## Hf2N6Ti3Zr (space group No. 12), uniaxial [100] strain of +1.6%
r²SCAN results
first-shell Hf bond distance (max.): 2.233 Å
mean transverse strain ε_trans: -0.393 %

## TeTi (space group No. 187)
r²SCAN results
mean Bader effective charge Q_B of Ti: 1.21 e
mean Bader effective charge Q_B of Te: -1.21 e